Computed values

HSE06+D3 run on Bi2SSe2 (space group R-3m) finished: unit-cell volume (hexagonal axes, Z = 3) = 419.6 Å³
r2SCAN+rVV10 run on MnCdZnO3 (space group P-3m1) (remark: not the ground state) finished: unit-cell volume (Z = 2) = 132.8 Å³
r²SCAN run on cubic spinel CuIn5S8 finished: unit-cell volume (56 atoms) = 1235 Å³, volume per atom = 22.06 Å³
r²SCAN run on CaNbNO2 (space group I4cm) finished: unit-cell volume = 248.6 Å³, number of atoms in the cell = 20, volume per atom = 12.43 Å³
r²SCAN run on LiNiAl4As2 (space group R-3m) finished: unit-cell volume (hexagonal axes) = 423.1 Å³, number of atoms in the cell = 24
PBE run on PbSiCSn (space group P3m1) finished: unit-cell volume (4 atoms) = 90.43 Å³
r²SCAN run on C15 CaIr2 (space group Fd-3m) finished: unit-cell volume (24 atoms) = 429.0 Å³
SevenNet-0 (machine-learned potential) run on CaSiOSe2 (space group P212121) finished: unit-cell volume = 452.8 Å³, number of formula units Z = 4